Simulation summary

Fe₂AlCd₁₁ (Cm, #8)
functional: MACE-MPA-0 (machine-learned potential)
volume of the conventional unit cell: 577.7 Å³
number of atoms in the cell: 28
volume per atom: 20.63 Å³

Ca3Sn2GeF18 (R32)
functional: PBEsol
conventional cell volume (hexagonal axes, Z = 3): 1061 Å³

TaCoSi (F4̄3m, #216)
functional: PBEsol
cell volume V (12 atoms): 173.3 Å³

GeTeO₄ (Cmmm, #65)
functional: PBEsol
conventional cell volume (12 atoms): 142.7 Å³

Sc6PtCu5 (Cmmm)
functional: r²SCAN
volume of the unit cell: 409.7 Å³
number of atoms in the cell: 24

Ba₂Ca₂Ag₄AsP₃ (Cm, #8)
functional: HISS+SOC
volume of the conventional unit cell: 569.7 Å³
number of formula units Z: 2

CaGaAl (Pnma)
functional: r²SCAN
conventional cell volume: 257.5 Å³
number of atoms in the cell: 12

SrAg5 (P6/mmm)
functional: PBEsol
unit cell volume: 125.5 Å³
number of formula units Z: 1

BaLaScO₄ (Cmcm, #63)
functional: r²SCAN
volume of the unit cell (Z = 4): 437.4 Å³

WPt₃S₈ (C2/m, #12)
functional: r2SCAN+rVV10
unit cell volume: 454.5 Å³
number of atoms in the cell: 24

MgGe4V8O16F8 (P1)
functional: r2SCAN+U
unit cell volume: 429.2 Å³
number of formula units Z: 1

MoCu₃ (P1̄, #2)
functional: r²SCAN
volume of the conventional unit cell: 1006 Å³
number of formula units Z: 20

TaMoN₂ (P3̄m1, #164)
functional: SevenNet-0 (machine-learned potential)
unit cell volume (4 atoms): 42.25 Å³

RbKV2F6 (P63/mmc)
functional: r2SCAN+U
unit cell volume: 302.0 Å³
number of atoms in the cell: 20

BAl3Sb4 (R3m)
functional: PET-MAD-S 1.6 (machine-learned potential)
cell volume V (hexagonal axes, 24 atoms): 639.4 Å³
volume per atom: 26.64 Å³

Zn₂AsN₃ (Imm2, #44)
functional: r²SCAN
volume of the conventional unit cell: 137.6 Å³
number of atoms in the cell: 12

RhAgCu₆ (Pmm2, #25)
functional: r²SCAN
unit cell volume: 100.7 Å³
number of formula units Z: 1

barium metaniobate (Pbam, #55)
functional: r²SCAN
volume of the conventional unit cell: 250.1 Å³
number of atoms in the cell: 18

HfZrN₂ (P6̄m2, #187)
functional: r²SCAN
unit cell volume: 47.15 Å³
number of formula units Z: 1

tellurium (Pm3̄m, #221)
functional: PET-OMat-S (machine-learned potential)
cell volume V (1 atom): 32.88 Å³
volume per atom: 32.88 Å³

hcp scandium (P6₃/mmc, #194)
functional: PBEsol
cell volume V (2 atoms): 47.15 Å³
volume per atom: 23.58 Å³

Ga₃AlBAs₅ (R3m, #160)
functional: LDA
cell volume V (hexagonal axes, Z = 3): 613.8 Å³

Nb₃Rh (Pm3̄n, #223)
functional: r²SCAN
unit cell volume: 136.5 Å³
number of formula units Z: 2
volume per atom: 17.06 Å³

CoNi₂Al₃ (P4/mmm, #123)
functional: r²SCAN
cell volume (Z = 1): 69.96 Å³